Computed values

With DFT-PBEsol, we obtain for Hg2Zn4S5Se (R3m) a unit cell volume (hexagonal axes, 36 atoms) of 779.4 Å³.

Calculations on CdPbSe₂ (#123) with DFT (LDA) yield a volume of the conventional unit cell (Z = 1) of 97.94 Å³.

Calculations on Hf₂ZrC₃ (#139) with rSCAN yield a conventional cell volume of 151.2 Å³, a number of atoms in the cell of 12 and a volume per atom of 12.60 Å³.

Calculations on In₃GaTe₂Se₂ (#160) with PET-MAD-S 1.6+D3(BJ) (machine-learned potential) yield a conventional cell volume (hexagonal axes) of 741.2 Å³, a number of formula units Z of 3 and a volume per atom of 30.88 Å³.

With DFT-r2SCAN, we obtain for aluminium orthophosphate (AlPO₄) (#197) a cell volume V of 3427 Å³, a number of formula units Z of 24 and a volume per atom of 23.80 Å³.

With DFT-r2SCAN, we obtain for half-Heusler YNiBi a cell volume of 268.4 Å³ and a number of atoms in the cell of 12.

With BEEF-vdW, we obtain for alamosite (lead(II) metasilicate) a cell volume V of 951.0 Å³, a number of formula units Z of 12 and a volume per atom of 15.85 Å³.

With r2SCAN+rVV10, we obtain for MgCdSn₂As₄ (#82) a cell volume V of 442.2 Å³ and a number of formula units Z of 2.

Calculations on Zn₆Se₄TeS (#21) with DFT-r2SCAN yield a volume of the conventional unit cell (24 atoms) of 549.0 Å³.

Calculations on TaV₂C₂ (#166) with DFT-HSE06 yield a cell volume V (hexagonal axes, 15 atoms) of 163.0 Å³.

Calculations on LiTlBi₂O₆ (#146) with DFT-r2SCAN yield a conventional cell volume (hexagonal axes) of 417.3 Å³ and a number of formula units Z of 3.

With PET-OMat-S+D3(BJ) (machine-learned potential), we obtain for KNa₂TlBrCl₃ (#6) a conventional cell volume of 220.4 Å³ and a number of atoms in the cell of 8.